First-principles data

When CrSn2TaO6 [R3] is calculated with DFT (r2SCAN), the cell volume (hexagonal axes, Z = 3) is 493.8 Å³.
We ran DFT (PBEsol) on ordered Cd$_{0.25}$Mg$_{0.75}$S$_{0.5}$Te$_{0.5}$ [R3m, No. 160] and found that its cell volume (hexagonal axes, 24 atoms) is 668.2 Å³.
When Ni$_4$Se$_3$O [I$\bar{4}$2m, No. 121] is calculated with hybrid DFT (HSE06), the unit cell volume is 255.6 Å³ and the number of atoms in the cell is 16.
When FeCuSr$_2$O$_3$S [P4/nmm, No. 129] is calculated with MACE-MPA-0 (machine-learned potential), the volume of the unit cell (Z = 2) is 246.4 Å³.